First-principles data

When Cs2Hg3In (space group R-3m, no. 166) is calculated with r2SCAN, the magnetic moment is 0.00 μB per formula unit. When Ti5MoN6 (space group C2/m, no. 12) is calculated with PBEsol, the magnetic moment is 0.00 μB per formula unit. We ran HSE06 on LaWN3 (space group R3c) and found that its magnetic moment is 0.00 μB per formula unit. When 9R-CsNiF3 is calculated with r2SCAN+U, the magnetic moment is 0.00 μB per formula unit. We ran r2SCAN on Be2Th3Si2O4 (space group I4/mmm, no. 139) and found that its magnetic moment is 0.00 μB per formula unit. We ran HSE06 on Cs2AgLuBr6 (space group Fm-3m, no. 225) and found that its magnetic moment is 0.00 μB per formula unit. We ran r2SCAN on ZrIr7 (space group Fm-3m, no. 225) and found that its magnetic moment is 0.00 μB per formula unit. We ran HSEsol on Mg3ZnS4 (space group I-42m) and found that its magnetic moment is 0.00 μB per formula unit. We ran PBE+U on Au2MnO3 (space group Pmmn, no. 59) and found that its magnetic moment is 0.00 μB per formula unit. When Sr3BiN (space group Pm-3m, no. 221) is calculated with HSE06, the magnetic moment is 0.00 μB per formula unit. When Mn2Zr6N7 (space group P4/mmm) is calculated with r2SCAN, the magnetic moment is 0.00 μB per formula unit. When Co2NbSi (space group Cmcm, no. 63) is calculated with r2SCAN, the magnetic moment is 0.00 μB per formula unit. We ran PBE+U on MgNi2B2O6 (space group Pnnm, no. 58) and found that its magnetic moment is 0.00 μB per formula unit. When Ti2V2C3 (space group C2/m, no. 12) is calculated with r2SCAN, the magnetic moment is 0.00 μB per formula unit. We ran HSE03 on ErSCl (space group Pmmn) (remark: other calculations of this phase find no net moment) and found that its magnetic moment is 3.0 μB per formula unit. When Co4NiSi5 (space group P4/m, no. 83) is calculated with PBEsol+SOC (remark: another spin order may be lower), the magnetic moment is 0.55 μB per formula unit. We ran HSE06 on Na2BaSi2N4 (space group C2, no. 5) and found that its magnetic moment is 0.00 μB per formula unit. When WReCN (space group P63/mmc, no. 194) is calculated with r2SCAN, the magnetic moment is 0.00 μB per formula unit. We ran r2SCAN on Sr5In (space group C2/m, no. 12) and found that its magnetic moment is 0.00 μB per formula unit. When ScMn2SiC (space group Cmcm, no. 63) is calculated with r2SCAN, the magnetic moment is 3.27 μB per formula unit. When ThCoSn (space group P-62m, no. 189) is calculated with PBEsol, the magnetic moment is 0.00 μB per formula unit. We ran r2SCAN+rVV10 on Cd2AsBr (space group I-42d, no. 122) and found that its magnetic moment is 0.00 μB per formula unit. When RuNi (space group Cmmm, no. 65) is calculated with WC, the magnetic moment is 0.00 μB per formula unit. We ran r2SCAN on ThNiCuGe2 (space group P4/nmm) and found that its magnetic moment is 0.00 μB per formula unit. When SrMnO2 (space group Cmc21, no. 36) is calculated with r2SCAN, the magnetic moment is 0.00 μB per formula unit. We ran HSE06 on AlB2-type VB2 (space group P6/mmm) and found that its magnetic moment is 0.08 μB per formula unit. We ran r2SCAN+rVV10 on CsKH2 (space group I41/amd, no. 141) and found that its magnetic moment is 0.00 μB per formula unit. When Pt2Be2Si (space group P-3m1, no. 164) is calculated with PBEsol, the magnetic moment is 0.00 μB per formula unit. We ran r2SCAN on Sc2TiIr5B2 (space group P4/mbm, no. 127) and found that its magnetic moment is 0.00 μB per formula unit. When Cr3Co4Ge2 (space group P-3m1, no. 164) is calculated with PBEsol+SOC (remark: another spin order may be lower), the magnetic moment is 6.95 μB per formula unit. We ran r2SCAN on Zr5O2 (space group C2/c) and found that its magnetic moment is 0.00 μB per formula unit. We ran r2SCAN on ScHfZr2Ni2 (space group Cmmm, no. 65) and found that its magnetic moment is 0.00 μB per formula unit.